compound	space group	method	result
Sr2MgAg3As4	P-4m2, No. 115	r2SCAN meta-GGA	Ag 4d orbital occupancy per atom 9.8; occupied Ag 4d band center relative to the Fermi level -5.17 eV; As 4s orbital occupancy per atom 1.8; occupied As 4s band center relative to the Fermi level -11.03 eV; As 4p orbital occupancy per atom 4.3; occupied As 4p band center relative to the Fermi level -3.02 eV
Zn(C2NF3)2(AsF6)2	P2_1/c, No. 14	r²SCAN+rVV10	As 4p orbital occupancy per atom 0.9; DOS-weighted average of E − E_VBM over occupied As 4p states -4.67 eV; N 2p orbital occupancy per atom 3.6; DOS-weighted average of E − E_VBM over occupied N 2p states -2.28 eV; F 2p orbital occupancy per atom 5.5; DOS-weighted average of E − E_VBM over occupied F 2p states -2.28 eV
C11H8Fe2O8S3	P-1	r²SCAN+rVV10	Fe 3d orbital occupancy per atom 6.9; DOS-weighted average of E − E_VBM over occupied Fe 3d states -1.96 eV; H 1s orbital occupancy per atom 0.6; DOS-weighted average of E − E_VBM over occupied H 1s states -5.68 eV; C 2p orbital occupancy per atom 2.4; DOS-weighted average of E − E_VBM over occupied C 2p states -5.79 eV
SbBO3	C2/c, No. 15	r²SCAN+rVV10	Sb 5s orbital occupancy per atom 1.6; DOS-weighted average of E − E_VBM over occupied Sb 5s states -5.85 eV; Sb 5p orbital occupancy per atom 1.5; DOS-weighted average of E − E_VBM over occupied Sb 5p states -3.74 eV; B 2p orbital occupancy per atom 1.0; DOS-weighted average of E − E_VBM over occupied B 2p states -5.02 eV
Cr2Rh3Zn	Pmmm, No. 47	r2SCAN meta-GGA	Cr 3d orbital occupancy per atom 4.9; occupied Cr 3d band center relative to the Fermi level -2.03 eV; Rh 4d orbital occupancy per atom 8.4; occupied Rh 4d band center relative to the Fermi level -2.70 eV; Zn 3d orbital occupancy per atom 10; occupied Zn 3d band center relative to the Fermi level -7.21 eV
YbGeBr4	P2/m, No. 10	r²SCAN+rVV10	Ge 4p orbital occupancy per atom 1.4; DOS-weighted average of E − E_VBM over occupied Ge 4p states -6.00 eV; Br 4p orbital occupancy per atom 5.3; DOS-weighted average of E − E_VBM over occupied Br 4p states -5.07 eV
Fr3GeS3	C2/m, No. 12	r²SCAN+rVV10	Ge 4s orbital occupancy per atom 1.3; DOS-weighted average of E − E_VBM over occupied Ge 4s states -9.06 eV; Ge 4p orbital occupancy per atom 2.3; S 3p orbital occupancy per atom 5.0; DOS-weighted average of E − E_VBM over occupied S 3p states -1.53 eV
PbZnMnF6	P-31c, No. 163	r²SCAN+U	Pb 6s orbital occupancy per atom 1.9; DOS-weighted average of E − E_VBM over occupied Pb 6s states -5.77 eV; Pb 6p orbital occupancy per atom 0.6; DOS-weighted average of E − E_VBM over occupied Pb 6p states -4.86 eV; Zn 3d orbital occupancy per atom 10; DOS-weighted average of E − E_VBM over occupied Zn 3d states -4.66 eV
Na2HfSnTe4	P2/m, No. 10	r²SCAN+rVV10	Hf 5d orbital occupancy per atom 2.7; Sn 5s orbital occupancy per atom 1.9; occupied Sn 5s band center relative to the Fermi level -6.02 eV; Sn 5p orbital occupancy per atom 1.9; Te 5s orbital occupancy per atom 1.8; occupied Te 5s band center relative to the Fermi level -11.48 eV
Sr2Pt2Sn3	C2/m, No. 12	r2SCAN meta-GGA	Pt 5d orbital occupancy per atom 9.2; occupied Pt 5d band center relative to the Fermi level -3.45 eV; Sn 5s orbital occupancy per atom 1.6; occupied Sn 5s band center relative to the Fermi level -7.55 eV; Sn 5p orbital occupancy per atom 3.0; occupied Sn 5p band center relative to the Fermi level -3.11 eV
BiInMoO6	P-31c	r2SCAN meta-GGA	In 5p orbital occupancy per atom 0.7; DOS-weighted average of E − E_VBM over occupied In 5p states -4.21 eV; Mo 4d orbital occupancy per atom 3.3; DOS-weighted average of E − E_VBM over occupied Mo 4d states -5.07 eV; O 2p orbital occupancy per atom 4.9; DOS-weighted average of E − E_VBM over occupied O 2p states -3.15 eV
type-I clathrate Ge19P4Br4	-	r2SCAN meta-GGA	Ge 4s orbital occupancy per atom 1.3; DOS-weighted average of E − E_VBM over occupied Ge 4s states -8.15 eV; Ge 4p orbital occupancy per atom 2.6; P 3p orbital occupancy per atom 3.4; Br 4p orbital occupancy per atom 5.5; DOS-weighted average of E − E_VBM over occupied Br 4p states -1.44 eV
TaAu2Zn	P4/mmm, No. 123	r2SCAN meta-GGA	Ta 5d orbital occupancy per atom 4.1; occupied Ta 5d band center relative to the Fermi level -2.51 eV; Au 5d orbital occupancy per atom 9.6; occupied Au 5d band center relative to the Fermi level -5.35 eV; Zn 3d orbital occupancy per atom 10; occupied Zn 3d band center relative to the Fermi level -7.82 eV
Cs3RbNa2As2	P3m1, No. 156	r²SCAN+rVV10	As 4p orbital occupancy per atom 4.7; DOS-weighted average of E − E_VBM over occupied As 4p states -0.38 eV
MgZr3Zn2	P4/mmm, No. 123	r2SCAN meta-GGA	Zr 4d orbital occupancy per atom 3.5; occupied Zr 4d band center relative to the Fermi level -1.53 eV; Zn 3d orbital occupancy per atom 9.9; occupied Zn 3d band center relative to the Fermi level -7.27 eV
Ca2Zn2Ge	C2/m, No. 12	r2SCAN meta-GGA	Zn 3d orbital occupancy per atom 10; occupied Zn 3d band center relative to the Fermi level -7.31 eV; Ge 4s orbital occupancy per atom 1.7; occupied Ge 4s band center relative to the Fermi level -8.26 eV; Ge 4p orbital occupancy per atom 4.3; occupied Ge 4p band center relative to the Fermi level -2.04 eV